Task: estimate the DFT (r2SCAN) result for the Heusler MnCo2Si (1 1 1) surface (Fm-3m) (Mn-terminated, with Co beneath and, on the other side, Co-terminated, with Si beneath).
Answer: average surface formation energy 2.81 J/m^2 and mean direction-averaged surface stress (tensile positive) 3.1 N/m